{"formula": "Mn-Co-Ga compound MnCo4Ga3", "sg": "Pmmm, no. 47", "xc": "PET-OMat-S (machine-learned potential)", "Voigt–Reuss–Hill shear modulus [GPa]": 71.57, "isotropic Young's modulus in the Voigt–Reuss–Hill (VRH) scheme [GPa]": 188.1, "Voigt-Reuss-Hill Poisson ratio ν_VRH": 0.315, "polycrystalline P-wave velocity [km/s]": 5.508, "aggregate shear-wave velocity VS [km/s]": 2.866, "elastic Debye temperature θD [K]": 418.1}
{"formula": "copper magnesium scandium sulfide CuMgScS3", "sg": "P21/m, no. 11", "xc": "r2SCAN", "electron effective mass along the b axis [m_e]": 0.40, "electron m* at 2° relative to the a axis [m_e]": 0.42, "electron effective mass at 2° from the normal to the ab plane [m_e]": 4.7}
{"formula": "In2GaAlSb3P", "sg": "Cm, no. 8", "xc": "r²SCAN+D3(BJ)", "E_form [eV atom⁻¹]": -0.24}
{"formula": "cadmium phosphide Cd7P10", "sg": "Fdd2, no. 43", "xc": "r2SCAN", "mh* along a [m_e]": 0.52, "hole eff. mass (b direction) [m_e]": 0.83, "mh* along c [m_e]": 0.89}
{"formula": "silver copper manganese fluoride Ag2CuMnF8", "sg": "I-4m2, no. 119", "xc": "HSE06", "calculated energy band gap [eV]": 0.80}
{"formula": "thallium strontium titanium chloride TlSrTiCl6", "sg": "Cc, no. 9", "xc": "r²SCAN+U+rVV10 shifted to the HSE06 gap", "calculated absorption threshold measured from the band-gap energy [eV]": 0.19, "photon energy hν at the 10 per micron onset of direct absorption [eV]": 4.70, "optical absorption coefficient for vertical transitions at a wavelength of 589 nm [per μm]": 0.00, "limiting efficiency of a 0.5-micrometre-thick solar cell based on the direct absorption spectrum [%]": 2.4}
{"formula": "YScSbTe", "sg": "R3m, no. 160", "xc": "r²SCAN+rVV10", "4d-projected electron count per Y site in the occupied bands": 2.2, "DOS-weighted average of E − EF over occupied Y 4d states [eV]": -2.67, "3d-projected electron count per Sc site in the occupied bands": 1.8, "DOS-weighted average of E − EF over occupied Sc 3d states [eV]": -2.63, "5s-projected electron count per Sb site in the occupied bands": 1.5, "DOS-weighted average of E − EF over occupied Sb 5s states [eV]": -9.75}
{"formula": "Na3GeTe3", "sg": "P21/c", "case": "(010) surface, ending in Na over Te and Na, from the bulk band edges", "xc": "r²SCAN+rVV10", "surface EA [eV]": 2.91}
{"formula": "cesium scandium neptunium selenide Cs3Sc2NpSe6", "sg": "C2/m, no. 12", "xc": "r²SCAN+rVV10", "E_above_hull [meV atom⁻¹]": 14, "atomisation energy per atom [eV atom⁻¹]": 4.49, "mass density [g/cm3]": 5.45, "formation energy with SOC [eV atom⁻¹]": -1.815}
{"formula": "Hf-W-Mn compound Hf2W3Mn", "sg": "R-3m, no. 166", "case": "in the Hf2Cr3Mn lattice", "xc": "HSE06", "lowest zone-center optical phonon frequency (negative if imaginary) [1/cm]": 144.2}
{"formula": "Rb2CaP4O12", "sg": "I-4", "xc": "r2SCAN", "density-of-states mass of conduction electrons [m_e]": 0.53, "effective density of states for electrons at room temperature [cm⁻³]": 9.7e+18, "E_CB2 − E_CB1 [eV]": 1.46, "effective mass of holes [m_e]": 19, "hole DOS effective mass [m_e]": 16, "effective DOS Nv (T = 300 K) [cm⁻³]": 1.7e+21}
{"formula": "AgBO2", "sg": "Cc", "xc": "r2SCAN", "E_form [eV atom⁻¹]": -1.62}
{"formula": "iron indium sulfide Fe3In2S2", "sg": "R-3m, no. 166", "xc": "r2SCAN", "mean Bader basin volume V_Bader of Fe [Å^3]": 12.4, "mean Bader basin volume V_Bader of In [Å^3]": 20.2, "mean Bader basin volume V_Bader of S [Å^3]": 21.0}
{"formula": "Cs2LiIr(CN)6", "sg": "Fm-3m, no. 225", "xc": "r2SCAN", "principal component of the electric field gradient at the cesium site [×10²¹ V/m²]": 0.00, "principal component of the electric field gradient at the lithium site [×10²¹ V/m²]": 0.00, "principal component of the electric field gradient at the iridium site [×10²¹ V/m²]": 0.00, "principal component of the electric field gradient at the carbon site [×10²¹ V/m²]": -5.23, "ηQ(C)": 0.00, "principal component of the electric field gradient at the nitrogen site [×10²¹ V/m²]": -8.04}
{"formula": "I222 Ag2BaSnS4(001) on Fd-3m Y2Ti2O7(100)", "xc": "r²SCAN+rVV10", "work of separation per unit area [J m⁻²]": 0.938, "shortest interatomic distance across the interface [Å]": 2.38, "interface dipole barrier [eV]": 0.331}
{"formula": "manganese iron phosphide MnFeP2", "sg": "P21/m, no. 11", "xc": "r2SCAN", "3d-projected electron count per Mn site in the occupied bands": 5.9, "DOS-weighted average of E − EF over occupied Mn 3d states [eV]": -2.66, "3d-projected electron count per Fe site in the occupied bands": 7.0, "DOS-weighted average of E − EF over occupied Fe 3d states [eV]": -2.55, "3p-projected electron count per P site in the occupied bands": 3.6, "DOS-weighted average of E − EF over occupied P 3p states [eV]": -5.08}
{"formula": "Ga4SiO8", "sg": "C2/m, no. 12", "case": "Sn_Ga, atomic position 4i: 0.24, 0, 0.64", "xc": "HSE06", "remark": "further charges may be stable", "(+/0) donor level above the valence band [eV]": 4.55, "(+/0) donor level below the conduction band [eV]": 0.04}
{"formula": "lithium terbium copper phosphide LiTbCu2P2", "sg": "P-3m1, no. 164", "xc": "r2SCAN", "ħω_max [meV]": 48}
{"formula": "yttrium boride YB6", "sg": "Pm-3m, no. 221", "case": "(100) surface, top layer a half-occupied layer of Y, then B", "experimental value": "YB6 (Pm-3m): work function 2.22 eV (thermionic emission)", "xc": "r2SCAN", "work function [eV]": 4.51}
{"formula": "MgZnGe2O6", "sg": "C2/c, no. 15", "xc": "HSE06", "calculated energy band gap [eV]": 4.39}
{"formula": "Sc3SbSe2", "sg": "R-3m", "xc": "r2SCAN", "mass density [g/cm3]": 5.12, "energy relative to competing phases [meV atom⁻¹]": 46, "atomisation energy per atom [eV atom⁻¹]": 4.84, "density of states at the Fermi energy [per eV per atom]": 0.35}
{"formula": "C4H10Cl2FeN2", "sg": "C2/c, no. 15", "xc": "r²SCAN+rVV10", "density-of-states mass of conduction electrons [m_e]": 5.3, "effective density of states for electrons at room temperature [cm⁻³]": 3e+20, "gap to the next-higher conduction band in the same spin channel [eV]": 0.00, "separation between the spin-up and spin-down conduction band minima [eV]": 1.94, "effective mass of holes [m_e]": 13, "hole DOS effective mass [m_e]": 8.5}
{"formula": "monolayer GeSe on In(101)", "xc": "r²SCAN+rVV10", "Wad (unrelaxed) [J m⁻²]": 0.544, "vertical distance between the monolayer and the surface [Å]": 3.13, "WF of the contact [eV]": 3.93, "vacuum level change (sheet-covered minus bare surface) [eV]": 0.208}
{"formula": "C9H15NO7", "sg": "Cc", "xc": "r²SCAN+rVV10", "E_above_hull [meV atom⁻¹]": 170, "atomisation energy per atom [eV atom⁻¹]": 4.59, "mass density [g/cm3]": 1.59}